{"formula": "NaBiF4", "sg": "I41/amd", "case": "in the AgBiF4 lattice", "xc": "DFT-r2SCAN", "remark": "without LO-TO splitting", "top optical phonon [cm-1]": 418}
{"formula": "SrAu2InSn", "sg": "Imm2", "xc": "HSE03", "remark": "without LO-TO splitting", "top optical phonon [cm-1]": 170}